Computed values

Y2CuGe3 (yttrium copper germanide) [Pmm2] was studied in r2SCAN, where its distance to the convex hull equals 48 meV/atom, its cohesive energy per atom equals 4.66 eV per atom, its density of states at the Fermi level equals 0.38 per eV per atom, its unrenormalized Sommerfeld coefficient γ0 equals 5.34 mJ/(mol K²) and its ρ equals 6.36 g cm⁻³.
Ba2VS3F2 [Pnma] was studied in r2SCAN, where its CV at 50 K equals 56.0 J/(mol K), its CV at 100 K equals 116.8 J/(mol K), its CV at 200 K equals 166.4 J/(mol K), its CV at 298 K equals 182.4 J/(mol K), its CV at 600 K equals 195.2 J/(mol K) and its CV at 1000 K equals 197.6 J/(mol K).